First-principles data

Task: estimate the LDA result for Sn2GeSSe5 (P3m1).
Answer: lowest q = 0 optical phonon frequency ν_opt (minus sign if imaginary) 20.65 cm^-1

Q: What does r2SCAN give for rhombohedral Cd3Mg2STe4 (R3m, rhombohedral)?
A: The lowest q = 0 optical phonon frequency ν_opt (minus sign if imaginary) is 23.08 cm^-1.

Q: What does PET-MAD-S 1.6 (machine-learned potential) give for tetragonal LaZr2Ir2 (I4/mmm, tetragonal) (under 2 GPa pressure)?
A: The lowest q = 0 optical phonon frequency ν_opt (minus sign if imaginary) is 62.39 cm^-1.

Task: estimate the LDA result for orthorhombic Cd2HgS2Te (Imm2, orthorhombic) (+3% biaxial strain parallel to (010)).
Answer: lowest q = 0 optical phonon frequency ν_opt (minus sign if imaginary) 30.24 cm^-1